{"formula": "Ba₂SiSe₂S₂", "sg": "P2₁/m, #11", "xc": "r2SCAN+rVV10", "average frequency weighted by the Ba partial VDOS [cm⁻¹]": 79, "average frequency weighted by the Si partial VDOS [cm⁻¹]": 386, "average frequency weighted by the Se partial VDOS [cm⁻¹]": 137, "average frequency weighted by the S partial VDOS [cm⁻¹]": 208}
{"formula": "aluminum vanadium oxide (AlVO₄)", "sg": "Cmcm, #63", "xc": "r2SCAN", "average frequency weighted by the Al partial VDOS [cm⁻¹]": 384, "average frequency weighted by the V partial VDOS [cm⁻¹]": 427, "average frequency weighted by the O partial VDOS [cm⁻¹]": 489}
{"formula": "cubic antiperovskite Sr₃BiN", "xc": "r2SCAN+rVV10", "average frequency weighted by the Sr partial VDOS [cm⁻¹]": 111, "average frequency weighted by the Bi partial VDOS [cm⁻¹]": 65, "average frequency weighted by the N partial VDOS [cm⁻¹]": 327}
{"formula": "strontium copper zinc arsenide (Sr₃Cu₂Zn₂As₄)", "sg": "P-3m1, #164", "xc": "r2SCAN", "average frequency weighted by the Sr partial VDOS [cm⁻¹]": 116, "average frequency weighted by the Cu partial VDOS [cm⁻¹]": 136, "average frequency weighted by the Zn partial VDOS [cm⁻¹]": 128, "average frequency weighted by the As partial VDOS [cm⁻¹]": 153}
{"formula": "Ca₂AsI", "sg": "R-3m, #166", "xc": "r2SCAN+rVV10", "average frequency weighted by the Ca partial VDOS [cm⁻¹]": 168, "average frequency weighted by the As partial VDOS [cm⁻¹]": 143, "average frequency weighted by the I partial VDOS [cm⁻¹]": 67}
{"formula": "CrVO4-type VPO₄", "xc": "r2SCAN+U", "average frequency weighted by the V partial VDOS [cm⁻¹]": 290, "average frequency weighted by the P partial VDOS [cm⁻¹]": 639, "average frequency weighted by the O partial VDOS [cm⁻¹]": 532}
{"formula": "lutetium bismuth oxide (LuBiO₂)", "sg": "R-3m, #166", "xc": "r2SCAN", "average frequency weighted by the Lu partial VDOS [cm⁻¹]": 128, "average frequency weighted by the Bi partial VDOS [cm⁻¹]": 74, "average frequency weighted by the O partial VDOS [cm⁻¹]": 378}
{"formula": "Ba2TiOF6", "sg": "Cc", "xc": "r2SCAN", "average frequency weighted by the Ba partial VDOS [cm⁻¹]": 100, "average frequency weighted by the Ti partial VDOS [cm⁻¹]": 352, "average frequency weighted by the O partial VDOS [cm⁻¹]": 430, "average frequency weighted by the F partial VDOS [cm⁻¹]": 257}
{"formula": "BaAu2F8", "sg": "I422", "xc": "r2SCAN", "average frequency weighted by the Ba partial VDOS [cm⁻¹]": 97, "average frequency weighted by the Au partial VDOS [cm⁻¹]": 140, "average frequency weighted by the F partial VDOS [cm⁻¹]": 298}
{"formula": "gadolinium aluminum oxide (Gd₃AlO)", "sg": "Pm-3m, #221", "xc": "r2SCAN", "average frequency weighted by the Gd partial VDOS [cm⁻¹]": 102, "average frequency weighted by the Al partial VDOS [cm⁻¹]": 193, "average frequency weighted by the O partial VDOS [cm⁻¹]": 372}
{"formula": "α-Ba₂P₂O₇", "xc": "r2SCAN", "average frequency weighted by the Ba partial VDOS [cm⁻¹]": 102, "average frequency weighted by the P partial VDOS [cm⁻¹]": 638, "average frequency weighted by the O partial VDOS [cm⁻¹]": 489}
{"formula": "TbPO₄", "sg": "I4₁/amd, #141", "xc": "r2SCAN", "average frequency weighted by the Tb partial VDOS [cm⁻¹]": 150, "average frequency weighted by the P partial VDOS [cm⁻¹]": 652, "average frequency weighted by the O partial VDOS [cm⁻¹]": 517}
{"formula": "GdY3O6", "sg": "C2", "xc": "r2SCAN", "average frequency weighted by the Gd partial VDOS [cm⁻¹]": 147, "average frequency weighted by the Y partial VDOS [cm⁻¹]": 197, "average frequency weighted by the O partial VDOS [cm⁻¹]": 397}
{"formula": "LuSF", "sg": "R-3m, #166", "xc": "r2SCAN", "average frequency weighted by the Lu partial VDOS [cm⁻¹]": 112, "average frequency weighted by the S partial VDOS [cm⁻¹]": 247, "average frequency weighted by the F partial VDOS [cm⁻¹]": 300}
{"formula": "strontium vanadium oxide (SrV₁₀O₁₅)", "sg": "Cmce, #64", "xc": "r2SCAN+U", "average frequency weighted by the Sr partial VDOS [cm⁻¹]": 62, "average frequency weighted by the V partial VDOS [cm⁻¹]": 290, "average frequency weighted by the O partial VDOS [cm⁻¹]": 451}
{"formula": "TiSn(PO4)2", "sg": "P21/m", "xc": "r2SCAN", "average frequency weighted by the Ti partial VDOS [cm⁻¹]": 329, "average frequency weighted by the Sn partial VDOS [cm⁻¹]": 116, "average frequency weighted by the P partial VDOS [cm⁻¹]": 628, "average frequency weighted by the O partial VDOS [cm⁻¹]": 505}
{"formula": "γ-MnO(OH)", "xc": "r2SCAN+U", "average frequency weighted by the Mn partial VDOS [cm⁻¹]": 271, "average frequency weighted by the O partial VDOS [cm⁻¹]": 451, "average frequency weighted by the H partial VDOS [cm⁻¹]": 1614}
{"formula": "yttrium indium bromide (YInBr₆)", "sg": "C2, #5", "xc": "r2SCAN+rVV10", "average frequency weighted by the Y partial VDOS [cm⁻¹]": 143, "average frequency weighted by the In partial VDOS [cm⁻¹]": 121, "average frequency weighted by the Br partial VDOS [cm⁻¹]": 106}
{"formula": "barium zinc arsenide (Ba₂ZnAs₂)", "sg": "Cmc2₁, #36", "xc": "r2SCAN+rVV10", "average frequency weighted by the Ba partial VDOS [cm⁻¹]": 85, "average frequency weighted by the Zn partial VDOS [cm⁻¹]": 129, "average frequency weighted by the As partial VDOS [cm⁻¹]": 132}
{"formula": "yttrium bismuth fluoride (YBiF₆)", "sg": "Fm-3m, #225", "xc": "r2SCAN", "average frequency weighted by the Y partial VDOS [cm⁻¹]": 205, "average frequency weighted by the Bi partial VDOS [cm⁻¹]": 116, "average frequency weighted by the F partial VDOS [cm⁻¹]": 206}
{"formula": "rubidium molybdenum bromide (RbMoBr₆)", "sg": "C2/c, #15", "xc": "r2SCAN+U+rVV10", "average frequency weighted by the Rb partial VDOS [cm⁻¹]": 75, "average frequency weighted by the Mo partial VDOS [cm⁻¹]": 169, "average frequency weighted by the Br partial VDOS [cm⁻¹]": 104}
{"formula": "C49 HfSi₂", "sg": "Cmcm, #63", "xc": "r2SCAN", "average frequency weighted by the Hf partial VDOS [cm⁻¹]": 138, "average frequency weighted by the Si partial VDOS [cm⁻¹]": 301}
{"formula": "ZnGaON", "sg": "Pmc21", "xc": "r2SCAN", "average frequency weighted by the Zn partial VDOS [cm⁻¹]": 182, "average frequency weighted by the Ga partial VDOS [cm⁻¹]": 240, "average frequency weighted by the O partial VDOS [cm⁻¹]": 447, "average frequency weighted by the N partial VDOS [cm⁻¹]": 591}
{"formula": "Y₂CS", "sg": "R-3m, #166", "xc": "r2SCAN", "average frequency weighted by the Y partial VDOS [cm⁻¹]": 165, "average frequency weighted by the C partial VDOS [cm⁻¹]": 407, "average frequency weighted by the S partial VDOS [cm⁻¹]": 246}
{"formula": "thallium molybdenum oxide (Tl₂MoO₄)", "sg": "C2, #5", "xc": "r2SCAN", "average frequency weighted by the Tl partial VDOS [cm⁻¹]": 46, "average frequency weighted by the Mo partial VDOS [cm⁻¹]": 279, "average frequency weighted by the O partial VDOS [cm⁻¹]": 380}
{"formula": "Ag₄MnGe₂S₇", "sg": "Cc, #9", "xc": "r2SCAN", "average frequency weighted by the Ag partial VDOS [cm⁻¹]": 67, "average frequency weighted by the Mn partial VDOS [cm⁻¹]": 152, "average frequency weighted by the Ge partial VDOS [cm⁻¹]": 201, "average frequency weighted by the S partial VDOS [cm⁻¹]": 250}
{"formula": "barium bismuth oxide (Ba₅Bi₂O₂)", "sg": "P4/mmm, #123", "xc": "r2SCAN+rVV10", "average frequency weighted by the Ba partial VDOS [cm⁻¹]": 79, "average frequency weighted by the Bi partial VDOS [cm⁻¹]": 62, "average frequency weighted by the O partial VDOS [cm⁻¹]": 242}
{"formula": "cobalt aluminum chloride (CoAl₂Cl₈)", "sg": "C2/c, #15", "xc": "r2SCAN+U+rVV10", "average frequency weighted by the Co partial VDOS [cm⁻¹]": 150, "average frequency weighted by the Al partial VDOS [cm⁻¹]": 360, "average frequency weighted by the Cl partial VDOS [cm⁻¹]": 182}
{"formula": "Cu3Mo2O9", "sg": "P-1", "xc": "r2SCAN", "average frequency weighted by the Cu partial VDOS [cm⁻¹]": 201, "average frequency weighted by the Mo partial VDOS [cm⁻¹]": 294, "average frequency weighted by the O partial VDOS [cm⁻¹]": 438}
{"formula": "Bi3CoO7", "sg": "Ama2", "xc": "r2SCAN+U", "average frequency weighted by the Bi partial VDOS [cm⁻¹]": 117, "average frequency weighted by the Co partial VDOS [cm⁻¹]": 297, "average frequency weighted by the O partial VDOS [cm⁻¹]": 388}
{"formula": "In7GaO12", "sg": "C2/c", "xc": "r2SCAN", "average frequency weighted by the In partial VDOS [cm⁻¹]": 177, "average frequency weighted by the Ga partial VDOS [cm⁻¹]": 208, "average frequency weighted by the O partial VDOS [cm⁻¹]": 434}
{"formula": "RbCr(SO4)2", "sg": "P-3", "xc": "r2SCAN+U", "average frequency weighted by the Rb partial VDOS [cm⁻¹]": 74, "average frequency weighted by the Cr partial VDOS [cm⁻¹]": 313, "average frequency weighted by the S partial VDOS [cm⁻¹]": 689, "average frequency weighted by the O partial VDOS [cm⁻¹]": 521}